First-principles data

| Compound | Space group | Functional | Result |
|---|---|---|---|
| As<sub>2</sub>S<sub>3</sub> | Ia-3 | r²SCAN+rVV10 | volume of the unit cell 973.6 Å³; number of atoms in the cell 40 |
| SrF<sub>2</sub> | P4/nmm | PBE0 | unit-cell volume (6 atoms) 91.80 Å³; volume per atom 15.30 Å³ |
| Co<sub>3</sub>GeAl<sub>2</sub> | P4/mmm | GGA-PBEsol | unit-cell volume (6 atoms) 68.63 Å³ |
| Ba2Ga3Si | P-6m2 | r²SCAN | volume of the unit cell (6 atoms) 167.0 Å³; volume per atom 27.83 Å³ |
| ordered In<sub>0.75</sub>Ga<sub>0.25</sub>Sb<sub>0.25</sub>As<sub>0.75</sub> | P3m1 | GGA-PBEsol | cell volume (8 atoms) 226.7 Å³ |
| K2CaHfSe4 | P2/m | HSE06 | unit cell volume (8 atoms) 223.1 Å³ |
| Ag<sub>2</sub>GeSTe<sub>2</sub> | Cmc2<sub>1</sub> | GGA-PBEsol | unit-cell volume (24 atoms) 647.3 Å³; volume per atom 26.97 Å³ |
| Al<sub>2</sub>Pt<sub>3</sub>Ca | P6/mmm | optB86b-vdW | volume of the unit cell (6 atoms) 106.3 Å³ |
| KLiSO4 | P63 | r²SCAN | volume of the unit cell 197.0 Å³; number of atoms in the cell 14 |
| Ruddlesden–Popper Zr<sub>2</sub>Ba<sub>3</sub>O<sub>7</sub> | - | r²SCAN | unit cell volume 386.1 Å³; number of atoms in the cell 24 |
| AgPtK<sub>5</sub>O<sub>2</sub> | P4/mmm | GAM | conventional cell volume 279.9 Å³; number of formula units Z 1; volume per atom 31.10 Å³ |
| GaCuS<sub>2</sub> | F-43m | GGA-PBEsol | conventional cell volume 1198 Å³; number of atoms in the cell 64 |
| FeCuBi<sub>2</sub>O<sub>6</sub> | R3 | HSE06 | conventional cell volume (hexagonal axes, 30 atoms) 362.4 Å³; volume per atom 12.08 Å³ |
| Re<sub>2</sub>FeO<sub>8</sub> | Pmn2<sub>1</sub> | r²SCAN+U | volume of the unit cell (Z = 2) 393.1 Å³ |
| Ga<sub>2</sub>InGe | Pmmm | GGA-PBEsol | unit cell volume 81.35 Å³; number of formula units Z 1 |
| NbTlNa<sub>2</sub>O<sub>4</sub> | I-42m | r²SCAN | cell volume V 263.1 Å³; number of formula units Z 2 |
| Mg3Al2C2S2 | P-3m1 | r²SCAN+rVV10 | volume of the unit cell 124.7 Å³; number of atoms in the cell 9 |
| GeI<sub>2</sub>Br<sub>2</sub> | F-43m | r²SCAN+rVV10 | unit-cell volume (Z = 8) 1616 Å³ |
| As<sub>2</sub>TeSe<sub>2</sub> | P2<sub>1</sub>/c | r²SCAN | unit cell volume 593.0 Å³; number of atoms in the cell 20 |
| cubic antiperovskite Ca<sub>3</sub>SiO | - | GGA-PBEsol | conventional cell volume (Z = 1) 101.5 Å³ |
| ordered MgSn<sub>0.5</sub>Si<sub>0.5</sub>O<sub>3</sub> | R3 | PET-OMAD-S (machine-learned potential) | cell volume V (hexagonal axes) 300.3 Å³; number of atoms in the cell 30 |
| Ti<sub>3</sub>Si | Cmcm | r²SCAN | unit cell volume (16 atoms) 259.2 Å³ |
| GaMn<sub>3</sub>Nb<sub>3</sub>Ge<sub>2</sub> | P-62m | LDA | unit-cell volume 124.1 Å³; number of formula units Z 1; volume per atom 13.79 Å³ |
| ordered MgGa<sub>2</sub>Sn<sub>0.5</sub>Ge<sub>0.5</sub>N<sub>4</sub> | Amm2 | r²SCAN | unit-cell volume (32 atoms) 389.4 Å³; volume per atom 12.17 Å³ |